Task: estimate the r2SCAN result for W7Co6 [R-3m, no. 166] (-2.4% biaxial strain in the (10-10) plane).
Answer: strain along the (10-10) plane normal 2.139 %